Within r2SCAN+rVV10, TaNb3V2Se16S2 in Pm is found to have an energy relative to the most stable decomposition products of 30 meV/atom and a total DOS at the Fermi energy of 0.14 per eV per atom.

Within r²SCAN, Sc3N in P-3m1 is found to have an energy relative to the most stable decomposition products of 38 meV/atom and a total DOS at the Fermi energy of 0.44 per eV per atom.